Crystal	Symmetry	Case	Method	Remark	Result
Ti$_{6}$RuAlC$_{4}$	P$\bar{6}$m2, #187	-	DFT-PBEsol	-	near-Fermi-level density of states (DOS, window half-width ≈ 0.4 eV) 0.392 states/eV per atom; isotropic shear modulus μ (Hill approximation) 112.1 GPa; Hill-averaged Young's modulus 282.4 GPa; C11 398.3 GPa; C12 98.94 GPa; C13 100.7 GPa
EuMg$_{2}$Bi$_{2}$	P$\bar{3}$m1, #164	-	PBEsol+U	-	static dielectric constant κ 21
Co$_{2}$Al$_{3}$Si	Fd$\bar{3}$m, #227	-	DFT-r2SCAN	-	position of the reflectivity dip 420 nm; reflectivity at the bottom of the spectral dip 40 %
Zr$_{3}$Au/Ga$_{2}$AsP(001) interface	-	-	r2SCAN with HSE06 band edges	this method failed its lab check	n-type barrier height 0.65 eV; p-type barrier height 1.16 eV
β-Si3N4	P63/m	C on N's site next to Si on N's site	DFT-r2SCAN	-	metastable (+/0) CTL above the VBM 0.35 eV; metastable acceptor ionization energy (0/-) 4.82 eV; metastable (-/2-) CTL above the VBM 2.94 eV
GaAs(111)B/TlSe(100) junction	-	-	r2SCAN+rVV10 with HSE06 band edges	-	VBO (GaAs − TlSe) -0.275 eV; CBO (GaAs − TlSe) 0.508 eV
Mg2WMoO6	P1	-	r2SCAN+U	-	effective mass m$_{n}$* for electrons 20° away from [01$\bar{1}$] 3.6 m₀; effective mass m$_{n}$* for electrons 16° away from [1$\bar{1}$$\bar{1}$] 10 m₀; effective mass m$_{n}$* for electrons 7° away from [110] 15 m₀
Y$_{2}$Ni$_{2}$Sn	Immm, #71	-	DFT-r2SCAN	-	elastic constant C$_{44}$ 22.5 GPa; elastic constant C$_{55}$ 41.7 GPa; elastic constant C$_{66}$ 58.8 GPa
Zr5Ti	P-62m	-	DFT-r2SCAN	-	4d-projected local density of states at the Fermi level per eV per zirconium atom 0.52; 3d-projected local density of states at the Fermi level per eV per titanium atom 0.68
LiLaCoCu	C2, #5	-	PET-OMat-S (machine-learned potential)	-	V/N 19 Å³ per atom
ordered CdTe$_{0.25}$Se$_{0.75}$	R3m, #160	Te-on-Cd antisite, 3a site (0, 0, 0.49), most favorable growth conditions for the defect	r2SCAN+rVV10 with HSE06 band edges	further charges may be stable	defect formation energy at the valence band maximum (q = +2) 1.87 eV; defect formation energy at the valence band maximum (q = +1) 1.64 eV; defect formation energy at the valence band maximum (q = 0) 1.75 eV; defect formation energy at the valence band maximum (q = -1) 2.82 eV; defect formation energy at the valence band maximum (q = -2) 4.04 eV
Ti$_{6}$ZnIn	P4/mmm, #123	-	DFT-r2SCAN	-	product of resistivity and electron mean free path along the least favourable axis 20.0 ×10⁻¹⁶ Ω m²
Al$_{2}$CTe	I$\bar{4}$2d, #122	-	DFT-r2SCAN	-	average atomic basin volume of aluminum from Bader analysis 6.2 Å^3; average atomic basin volume of carbon from Bader analysis 24.5 Å^3; average atomic basin volume of tellurium from Bader analysis 37.8 Å^3
CoPS	Pbca, #61	-	DFT-r2SCAN	-	energy spacing of the two uppermost valence bands 0.07 eV
KZnAs	P-6m2	-	r2SCAN+rVV10	-	E$_{form}$ -0.6 eV/atom
Ba$_{2}$Fe$_{2}$O$_{5}$	P4/mmm, #123	-	DFT-r2SCAN	-	Néel temperature 609 K; magnetic transition temperature (MFA) 1120 K; Weiss temperature θ$_{W}$ -1160 K; total magnon bandwidth W$_{mag}$ 125 meV; maximum magnon propagation speed 45 km/s; velocity of the slowest spin waves 11 km/s
Ti$_{2}$V$_{11}$	R$\bar{3}$m, #166	neutral vanadium vacancy (6-fold site), in the vanadium-rich limit, using a cell of 52 atoms	PET-OMAD-S (machine-learned potential)	-	formation enthalpy 0.8 eV
ordered SnTe$_{0.25}$S$_{0.75}$	Pm, #6	-	DFT-HSE06	-	calculated E$_{gap}$ 0.7 eV
AuInTe2	P-4m2	-	r2SCAN+rVV10	-	elastic constant C$_{11}$ 74.0 GPa; elastic constant C$_{12}$ 30.4 GPa; elastic constant C$_{13}$ 45.2 GPa; elastic constant C$_{33}$ 63.9 GPa; elastic constant C$_{44}$ 19.7 GPa; elastic constant C$_{66}$ 8.6 GPa
DyCo(CN)6·4H2O	Cmcm	-	r2SCAN+rVV10	-	DOS effective mass m$_{d}$* of the conduction band 10 m₀; N$_{c}$ at 300 K 8.3e+20 cm⁻³; gap to the next-higher conduction band 0.00 eV; hole effective mass 4.1 m₀; m*$_{DOS}$,h 6.8 m₀; N$_{V}$ (300 K) 4.4e+20 cm⁻³
Mg$_{2}$Au$_{2}$Zn	Immm, #71	-	DFT-r2SCAN	-	bare intraband plasma frequency ħω_p 7.52 eV; smallest principal Drude plasma energy ħω_p 6.44 eV; energy of the lowest-lying plasmon 7.89 eV; −ε$_{1}$/ε$_{2}$ at 633 nm 0.44; total solar absorptance of an opaque surface 22 %; visible transmittance T$_{vis}$ at a film thickness of 10 nm 26 %
Sr$_{2}$CuAuAl$_{4}$	Amm2, #38	-	DFT-r2SCAN	-	4d-projected local density of states at the Fermi level per eV per strontium atom 0.50; 3d-projected local density of states at the Fermi level per eV per copper atom 0.081; 5d-projected local density of states at the Fermi level per eV per gold atom 0.074; 3p-projected local density of states at the Fermi level per eV per aluminum atom 0.39
RhCuZn$_{6}$	Pmm2, #25	-	DFT-r2SCAN	-	interband ε$_{2}$ at 0.5 eV 77; interband ε$_{2}$ at 0.75 eV 54; interband ε$_{2}$ at 1 eV 33; interband ε$_{2}$ at 1.25 eV 26; interband ε$_{2}$ at 1.5 eV 25; interband ε$_{2}$ at 2 eV 16
GaN	-	C-on-N substitution next to the Ga vacancy	DFT-HSE06	C_N–v_Ga can rearrange into a lower defect	metastable (-/2-) CTL above the VBM 2.12 eV; metastable (-/2-) CTL below the CBM 1.07 eV; metastable (2-/3-) CTL above the VBM 2.18 eV; metastable (2-/3-) CTL below the CBM 1.02 eV
CsCl-type PdIn	-	biaxially strained by +3% in the (111) plane	mTASK	doubtful	average Fermi velocity 11.17 10⁵ m/s
KSrSb	P4/nmm, #129	-	DFT-HSE06	-	calculated smallest direct gap 1.90 eV; calculated energy gap including spin-orbit interaction 1.75 eV; calculated minimum vertical band gap in the presence of SOC 1.77 eV
SrCaN2	C2/m	-	r2SCAN and HSE06	-	wavenumber ν̃ of the most intense IR line 315 cm⁻¹; maximum IR mode intensity 873 km/mol; total IR intensity 2579 km/mol; highest longitudinal-optic (LO) polar mode frequency 480 cm⁻¹
PuPO$_{4}$ monazite	-	-	DFT-r2SCAN	-	average phonon frequency of the Pu atoms 101 cm⁻¹; average phonon frequency of the P atoms 642 cm⁻¹; average phonon frequency of the O atoms 498 cm⁻¹
orthorhombic SrZrO$_{3}$(010)/MoN(10$\bar{1}$0) junction	-	-	r2SCAN+rVV10	this method missed its lab check	film-normal component of the film material's bulk static dielectric tensor 36.0; optical permittivity ε$_{opt}$ of the film material (bulk crystal, along the film normal) 4.25
RaSrBr$_{4}$	R$\bar{3}$m, #166	-	r2SCAN+rVV10	-	E$_{form}$ -2.4 eV/atom
SrMg2Au2Sn2	R-3m	-	optB88-vdW	-	near-Fermi-level density of states (DOS, window half-width ≈ 0.2 eV) 0.240 states/eV per atom
Rb$_{6}$Ta$_{4}$S$_{25}$	C2/c, #15	-	r2SCAN+rVV10 shifted to the HSE06 gap	-	b-axis refractive index at 589 nm 2.34; 589 nm refractive index for polarization 6° off the c-axis 2.35; refractive index at 589 nm nearly parallel to a* 2.50